Calculated properties

CaAu2In in P63/mmc by r2SCAN -> unsigned quadrupole coupling constant (QCC) of In 335 MHz, highest zero-field quadrupole resonance frequency of the In nuclei 55.8 MHz
BaAlF5 in C2/c by r2SCAN -> unsigned quadrupole coupling constant (QCC) of Al 9.47 MHz, highest zero-field quadrupole resonance frequency of the Al nuclei 2.84 MHz
lithium mercury gallium chloride LiHg2GaCl4 in #70 by r²SCAN+rVV10 -> unsigned quadrupole coupling constant (QCC) of Ga 12.7 MHz, highest zero-field quadrupole resonance frequency of the Ga nuclei 6.86 MHz, chlorine electric field gradient (V_zz) 16.1 ×10²¹ V/m², EFG asymmetry parameter η at the Cl site 0.23, unsigned quadrupole coupling constant (QCC) of Cl 31.9 MHz, highest zero-field quadrupole resonance frequency of the Cl nuclei 16.1 MHz
calcium magnesium zinc silicide Ca2MgZn4Si3 in #115 by r2SCAN -> unsigned quadrupole coupling constant (QCC) of Mg 7.34 MHz, highest zero-field quadrupole resonance frequency of the Mg nuclei 2.20 MHz